NbCoRu intermetallic (space group P63/mmc, hexagonal) by r2SCAN -> shear modulus 109 GPa, Young's modulus 285 GPa, Poisson ratio 0.31, density 10.2 g/cm³, hydrostatic bulk modulus 249 GPa, universal anisotropy index 0.32
BaPt2Al5 intermetallic (space group Immm, orthorhombic) by r2SCAN -> shear modulus 53 GPa, Young's modulus 130 GPa
Sr4Bi2Se (space group I-42d) by r2SCAN -> shear modulus 17 GPa, Young's modulus 44 GPa
La2PtGe3 (lanthanum platinum germanide) (space group Pmm2, orthorhombic) by r2SCAN -> shear modulus 44.6 GPa, Young's modulus 115 GPa, Poisson ratio 0.28, density 8.21 g/cm³, hydrostatic bulk modulus 86.3 GPa
HfMoZn4 intermetallic (space group F-43m, cubic) by r2SCAN -> shear modulus 93.3 GPa, Young's modulus 232 GPa, Poisson ratio 0.25, density 10.1 g/cm³, hydrostatic bulk modulus 153 GPa, universal anisotropy index 0.00
Ni3PtAl4 (space group P4/mmm) by r2SCAN -> shear modulus 65.3 GPa, Young's modulus 175 GPa, Poisson ratio 0.34, density 8.01 g/cm³, hydrostatic bulk modulus 183 GPa, universal anisotropy index 3.5
Sc4Sb3Te (space group Cmmm, orthorhombic) by r2SCAN+rVV10 -> shear modulus 44.1 GPa, Young's modulus 110 GPa, Poisson ratio 0.25, density 5.56 g/cm³, hydrostatic bulk modulus 72.3 GPa, universal anisotropy index 0.93
EuNiIn2 intermetallic (space group Cmcm, orthorhombic) by r2SCAN -> shear modulus 30.1 GPa, Young's modulus 77.4 GPa, Poisson ratio 0.28, density 8.26 g/cm³, hydrostatic bulk modulus 56.7 GPa, universal anisotropy index 1.0